| Formula | Space group | Method | Remark | ΔH<sub>mix</sub> relative to ScAuSn (P-62m) and ScAuZn (P-62m) [meV per atom] |
|---|---|---|---|---|
| Sc3Au3Zn2Sn | Amm2 | GGA-PBEsol | doubtful: the cell and its end members may not have kept one structure | -37.19 |